First-principles data

intermetallic Sr₂Pd₂Cu (C2/c)
functional: r2SCAN
unit cell volume (20 atoms): 462.6 Å³

intermetallic AgCuAl₄ (P4/mcc)
functional: PBEsol
volume of the conventional unit cell (12 atoms): 190.6 Å³
volume per atom: 15.88 Å³

ordered CdS₀.₂₅Se₀.₂₅Te₀.₅ (R3m)
functional: Stillinger-Weber (force field)
unit cell volume (hexagonal axes, 24 atoms): 718.3 Å³

Zn₅S₃Se₂ (R3m)
functional: PET-MAD-S 1.6+D3(BJ) (machine-learned potential)
volume of the conventional unit cell (hexagonal axes): 614.3 Å³
number of formula units Z: 3
volume per atom: 20.48 Å³

intermetallic V₆WPd (Fmmm)
functional: PBEsol
unit cell volume: 428.7 Å³
number of formula units Z: 4

ScIn2Ga3Al6P12 (P1)
functional: GFN1-xTB (tight binding)
conventional cell volume (24 atoms): 532.6 Å³
volume per atom: 22.19 Å³

intermetallic Rh₂MnAl (P4/mmm)
functional: r2SCAN
unit-cell volume: 54.48 Å³
number of atoms in the cell: 4
volume per atom: 13.62 Å³

In3Ga3N2As4 (P3m1)
functional: PET-MAD-S 1.6 (machine-learned potential)
unit cell volume: 251.7 Å³
number of atoms in the cell: 12

indium aluminum arsenide InAl₅As₆ (P3m1)
functional: GFN1-xTB (tight binding)
volume of the unit cell (Z = 1): 268.4 Å³

iron chromium oxide FeCr₂O₄ (Fd-3m)
functional: PBEsol, at 300 K with vibrations, on the crystal relaxed again in that
unit cell volume: 570.6 Å³
number of formula units Z: 8

Al₄Na₄As₃P (P1)
functional: PET-OMAD-S (machine-learned potential)
unit cell volume: 272.2 Å³
number of formula units Z: 1
volume per atom: 22.68 Å³

intermetallic CrCo₃ (Pm-3m)
functional: r²SCAN-L
unit cell volume: 41.19 Å³
number of atoms in the cell: 4
volume per atom: 10.30 Å³

Ga₃As₂Sb (P3m1)
functional: MACE-MPA-0 (machine-learned potential)
unit cell volume: 154.2 Å³
number of formula units Z: 1

AlGa₂BP₄ (Cm)
functional: MACE-MPA-0 (machine-learned potential)
volume of the unit cell (Z = 2): 295.3 Å³

cesium rubidium silver bromide CsRbAgBr₄ (Cmcm)
functional: r²SCAN+rVV10
cell volume (28 atoms): 981.7 Å³
volume per atom: 35.06 Å³

sodium oxide Na₂O₂ (P-62m)
functional: rev-vdW-DF2
volume of the conventional unit cell: 149.5 Å³
number of atoms in the cell: 12

vacancy-ordered double perovskite PtCs₂Br₆
functional: PET-OMat-S (machine-learned potential)
cell volume (36 atoms): 1351 Å³

cotunnite SrF₂
functional: LDA
conventional cell volume (Z = 4): 164.8 Å³

scandium oxide Sc₂O₃ (R-3)
functional: PBEsol
unit cell volume (hexagonal axes, 30 atoms): 364.0 Å³
volume per atom: 12.13 Å³

silver lithium sulfide AgLiS (Cmcm)
functional: PBEsol
unit cell volume (Z = 4): 221.3 Å³

tungsten chloride WCl₄ (C2/m)
functional: RPBE
conventional cell volume (Z = 4): 684.4 Å³

cesium magnesium nickel fluoride Cs₃MgNi₂F₉ (P6₃/mmc)
functional: PBE+U
unit-cell volume: 476.7 Å³
number of formula units Z: 2

intermetallic CaMo₂Al₂₀ (Fd-3m)
functional: r2SCAN
conventional cell volume (184 atoms): 3062 Å³

titanium manganese carbide Ti₃Mn₃C (Fd-3m)
functional: PBEsol
unit cell volume (112 atoms): 1350 Å³
volume per atom: 12.05 Å³